Computed values

Compound & Space group & Case & Method & Remark & Result \\
\hline
orthorhombic V$_{10}$Ge$_{3}$Si$_{3}$ & Fmm2 & (100) face & r2SCAN & on (100), next to V & dissociation barrier of adsorbed H$_{2}$ (r2SCAN) 0.04 eV; r2SCAN final-state (FS) energy of H$_{2}$ split into neighbouring adsorbates -1.02 eV; r2SCAN TS energy for H$_{2}$ dissociation relative to the gas-phase molecule and clean surface -0.46 eV \\
Sr3V2O8 & R-3m & (01-15) surface, ending in O over 2 O & r2SCAN & - & surface relaxation Δz of the outer O atoms (relative to the slab center, outward positive) 0.03 Å \\